Computed values

Task: estimate the DFT (r2SCAN) result for PtBe in Pm3̄m.
Answer: ρ 14.96 g/cm3, crystal binding energy relative to isolated atoms 5.50 eV atom⁻¹ and total density of states (TDOS) at EF 0.406 per eV per atom

Q: What does r2SCAN+rVV10 give for tetraindium tritelluride in Pnnm?
A: The ρ is 6.22 g/cm3, the energy above the lowest-energy combination of other phases is -1 meV per atom and the crystal binding energy relative to isolated atoms is 2.96 eV atom⁻¹.